Na4ClF3 in Pm-3m, No. 221 was studied in BLYP, where its average volume per atom equals 16.6 Å3/atom.